Calculated properties

PbTe3 [No. 129]; r2SCAN+rVV10 (remark: metallic, and in good metals electrons carry most of the heat); B/G 4.51; longitudinal wave speed cL 2.90 km/s; vt 1.20 km/s; vm 1.36 km/s; θD 126 K; glass limit of κ_lat 0.29 W m⁻¹ K⁻¹
Ba6BiI3Te2 [No. 12]; r2SCAN+rVV10 (remark: metallic, and in good metals electrons carry most of the heat); B/G 1.88; longitudinal wave speed cL 2.97 km/s; vt 1.66 km/s; vm 1.84 km/s; θD 156 K; glass limit of κ_lat 0.28 W m⁻¹ K⁻¹
Cs3NbCl8 [P63mc]; r2SCAN+rVV10; B/G 2.59; longitudinal wave speed cL 2.57 km/s; vt 1.30 km/s; vm 1.45 km/s; θD 136 K; glass limit of κ_lat 0.28 W m⁻¹ K⁻¹
AlMg3Pt4 [No. 123]; r²SCAN (remark: metallic, and in good metals electrons carry most of the heat); B/G 2.31; longitudinal wave speed cL 4.41 km/s; vt 2.31 km/s; vm 2.58 km/s; θD 310 K; glass limit of κ_lat 0.82 W m⁻¹ K⁻¹